Computed values

revPBE predicts that CrFeO3 (space group R32) has a total magnetic moment of 0.00 μB/formula unit.

DFT (r2SCAN) gives GeLi4O4 (space group P-43m) a magnetic moment of 0.00 μB/formula unit.

r²SCAN+rVV10 gives MoO6U (space group R3) a total spin moment per formula unit of 0.00 μB.

DFT (r2SCAN) gives GeNi9 (space group R-3m) (remark: the magnetic order is undecided) a magnetic moment of 4.93 μB per formula unit.

r²SCAN+rVV10 predicts that GeP4Si2 (space group C2) has a M_tot per f.u. of 0.00 μ_B.

DFT (r2SCAN) predicts that Fe3C-type Pd3Si has a magnetic moment of 0.00 μB per formula unit.

hybrid DFT (HSE06) predicts that KLiMg2H6 (space group P-31m) has a magnetic moment of 0.00 μB/formula unit.

r²SCAN+U gives CaFeMo2O8 (space group P2) a net moment per formula unit of 0.00 μB.

DFT (r2SCAN) gives AlNi6Si (space group P4/mmm) a net magnetic moment of 1.22 μB/formula unit.

HSE06+D3 predicts that MgCd3S4 (space group Pmn21) has a net magnetic moment of 0.00 μB per formula unit.

DFT (r2SCAN) predicts that orthorhombic LaO3Sc has a total spin moment per formula unit of 0.00 μB.

DFT (PBE) predicts that L21 GaHfNi2 has a total magnetic moment of 0.00 μB/formula unit.

DFT (r2SCAN) gives FeNi2Pt2Th (space group Pmma) a total magnetic moment of 3.7 μB per formula unit.

r²SCAN+U gives Co3In2O8 (space group C2/m) a total magnetic moment of 0.00 μB/formula unit.

DFT (r2SCAN) gives Cd16N32ReSi15 (space group P1) (remark: the magnetic order is undecided) a magnetic moment of 1.46 μB/formula unit.

DFT (r2SCAN) predicts that Nb2Sn (space group P63/mmc) has a magnetic moment per formula unit of 0.00 μB.

DFT (PBEsol) predicts that Au4ScV (space group P4/mmm) (remark: other calculations of this phase find no net moment) has a magnetic moment per formula unit of 1.45 μB.

DFT (r2SCAN) predicts that Au5MgMnZn3 (space group P63mc) (remark: the magnetic order is undecided) has a magnetic moment of 4.27 μB/formula unit.

r²SCAN+rVV10 predicts that NdScTe6 (space group Pmmn) (remark: 4f moments left out) has a total spin moment per formula unit of 0.00 μB.

DFT (r2SCAN) gives Bi2KLiO6 (space group R3) a net magnetic moment of 0.00 μB per formula unit.

DFT (r2SCAN) predicts that PmSe (space group Fm-3m) (remark: 4f moments left out) has a total magnetic moment of 0.00 μB per formula unit.

rVV10 predicts that VSnS4 (space group P2/m) (remark: not the ground state) has a magnetic moment per formula unit of 0.00 μB.

DFT (r2SCAN) predicts that FeSi2Zr (space group Cmce) has a net moment of 0.0 μB/formula unit.

r²SCAN+rVV10 predicts that Sc7AsS5 (space group Cmcm) (remark: the magnetic order is undecided) has a total spin moment of 0.64 μB per formula unit.